First-principles data

[r²SCAN] Hf2ZrPtAu2Al3 (Amm2): σ_abs/V for a small spherical nanoparticle in water at λ = 400–700 nm = 13 μm²/μm³, σ_abs/V for a small spherical nanoparticle in water at λ = 700–1350 nm = 4.8 μm²/μm³
[r²SCAN] Y₂Ag₃SnS₆ (No. 12): σ_abs/V for a small spherical nanoparticle in water at λ = 400–700 nm = 6.8 μm²/μm³, σ_abs/V for a small spherical nanoparticle in water at λ = 700–1350 nm = 3.2 μm²/μm³
[r²SCAN] Pd5S2 (C2/c): σ_abs/V for a small spherical nanoparticle in water at λ = 400–700 nm = 20 μm²/μm³, σ_abs/V for a small spherical nanoparticle in water at λ = 700–1350 nm = 6.2 μm²/μm³
[r²SCAN] HfNi₅Sb (No. 123): σ_abs/V for a small spherical nanoparticle in water at λ = 400–700 nm = 13 μm²/μm³, σ_abs/V for a small spherical nanoparticle in water at λ = 700–1350 nm = 3.1 μm²/μm³
[r²SCAN] Zr₃Zn₂Al₃ (No. 63): σ_abs/V for a small spherical nanoparticle in water at λ = 400–700 nm = 16 μm²/μm³, σ_abs/V for a small spherical nanoparticle in water at λ = 700–1350 nm = 5.4 μm²/μm³
[r²SCAN] CaAgIn₄ (No. 63): σ_abs/V for a small spherical nanoparticle in water at λ = 400–700 nm = 11 μm²/μm³, σ_abs/V for a small spherical nanoparticle in water at λ = 700–1350 nm = 2.7 μm²/μm³
[r²SCAN] PdPtCuGe (No. 216): σ_abs/V for a small spherical nanoparticle in water at λ = 400–700 nm = 26 μm²/μm³, σ_abs/V for a small spherical nanoparticle in water at λ = 700–1350 nm = 5.5 μm²/μm³
[r²SCAN] Cs₃MnH₆ (No. 225): σ_abs/V for a small spherical nanoparticle in water at λ = 400–700 nm = 2.8 μm²/μm³, σ_abs/V for a small spherical nanoparticle in water at λ = 700–1350 nm = 6.7 μm²/μm³
[r²SCAN] Ni₂PtSn₆ (No. 162): σ_abs/V for a small spherical nanoparticle in water at λ = 400–700 nm = 12 μm²/μm³, σ_abs/V for a small spherical nanoparticle in water at λ = 700–1350 nm = 3.5 μm²/μm³
[r²SCAN] Y₂Pd₄CuSb₃ (No. 115): σ_abs/V for a small spherical nanoparticle in water at λ = 400–700 nm = 20 μm²/μm³, σ_abs/V for a small spherical nanoparticle in water at λ = 700–1350 nm = 7.8 μm²/μm³
[r²SCAN] Sc₄Pd₃Au₂ (No. 12): σ_abs/V for a small spherical nanoparticle in water at λ = 400–700 nm = 20 μm²/μm³, σ_abs/V for a small spherical nanoparticle in water at λ = 700–1350 nm = 7.6 μm²/μm³
[r²SCAN] Ni₂InP (No. 59): σ_abs/V for a small spherical nanoparticle in water at λ = 400–700 nm = 16 μm²/μm³, σ_abs/V for a small spherical nanoparticle in water at λ = 700–1350 nm = 5.7 μm²/μm³
[r²SCAN] U₂PS (No. 166): σ_abs/V for a small spherical nanoparticle in water at λ = 400–700 nm = 18 μm²/μm³, σ_abs/V for a small spherical nanoparticle in water at λ = 700–1350 nm = 11 μm²/μm³
[r²SCAN] BaRh₃Si₂ (No. 74): σ_abs/V for a small spherical nanoparticle in water at λ = 400–700 nm = 18 μm²/μm³, σ_abs/V for a small spherical nanoparticle in water at λ = 700–1350 nm = 6.2 μm²/μm³
[r²SCAN] Mg8Pd2In (C2/m): σ_abs/V for a small spherical nanoparticle in water at λ = 400–700 nm = 11 μm²/μm³, σ_abs/V for a small spherical nanoparticle in water at λ = 700–1350 nm = 2.1 μm²/μm³
[r²SCAN] NiRh₅Zn₆ (No. 71): σ_abs/V for a small spherical nanoparticle in water at λ = 400–700 nm = 19 μm²/μm³, σ_abs/V for a small spherical nanoparticle in water at λ = 700–1350 nm = 7.5 μm²/μm³
[r²SCAN] CaMgPd₂ (No. 123): σ_abs/V for a small spherical nanoparticle in water at λ = 400–700 nm = 33 μm²/μm³, σ_abs/V for a small spherical nanoparticle in water at λ = 700–1350 nm = 3.4 μm²/μm³
[r²SCAN] Sc2PdO (C2/m): σ_abs/V for a small spherical nanoparticle in water at λ = 400–700 nm = 26 μm²/μm³, σ_abs/V for a small spherical nanoparticle in water at λ = 700–1350 nm = 8.3 μm²/μm³
[r²SCAN] Sc₄NiRh₂Ag (No. 166): σ_abs/V for a small spherical nanoparticle in water at λ = 400–700 nm = 22 μm²/μm³, σ_abs/V for a small spherical nanoparticle in water at λ = 700–1350 nm = 7.8 μm²/μm³
[r²SCAN] CaRuO₃ (No. 167): σ_abs/V for a small spherical nanoparticle in water at λ = 400–700 nm = 8.3 μm²/μm³, σ_abs/V for a small spherical nanoparticle in water at λ = 700–1350 nm = 18 μm²/μm³
[r²SCAN] La₃PtAl₃Ge₂ (No. 189): σ_abs/V for a small spherical nanoparticle in water at λ = 400–700 nm = 11 μm²/μm³, σ_abs/V for a small spherical nanoparticle in water at λ = 700–1350 nm = 3.5 μm²/μm³
[r²SCAN] WNiRh2 (Pmmn): σ_abs/V for a small spherical nanoparticle in water at λ = 400–700 nm = 6.4 μm²/μm³, σ_abs/V for a small spherical nanoparticle in water at λ = 700–1350 nm = 3.1 μm²/μm³
[r²SCAN] BaNiPdAs2 (I-4m2): σ_abs/V for a small spherical nanoparticle in water at λ = 400–700 nm = 23 μm²/μm³, σ_abs/V for a small spherical nanoparticle in water at λ = 700–1350 nm = 12 μm²/μm³
[r²SCAN] ZrNi4P2 (P42/mnm): σ_abs/V for a small spherical nanoparticle in water at λ = 400–700 nm = 18 μm²/μm³, σ_abs/V for a small spherical nanoparticle in water at λ = 700–1350 nm = 6.3 μm²/μm³